Calculated properties

[GGA-PBEsol] Zr3TiO8 in #38: cell volume V = 258.9 Å³, number of atoms in the cell = 24